Computed values

ZnV2O6 (space group Pbcn) by r²SCAN+U (on a learned potential's structures, which DFT didn't relax again where its forces were small, with any size correction from that potential's own relaxations) (remark: here with no correction for the supercell's size) -> lowest energy barrier for long-range migration of interstitial H 0.799 eV